Q: What does r²SCAN+rVV10 give for monolayer BiOI on Pb(100)?
A: The unrelaxed work of separation is 0.283 J/m², the spacing is 3.555 Å, the work function of the contact is 3.996 eV and the change of vacuum level on adding the sheet is 0.343 eV.

Task: estimate the r²SCAN+rVV10 result for the 1L MoSi$_{2}$N$_{4}$/Sb (01$\bar{1}$2) interface.
Answer: unrelaxed work of separation 0.311 J/m², spacing 3.538 Å, work function of the contact 4.243 eV and change of vacuum level on adding the sheet -0.274 eV